Calculated properties

Q: What does r²SCAN give for KB2PO6 (space group Ama2)?
A: The unit-cell volume is 444.0 Å³ and the number of formula units Z is 4.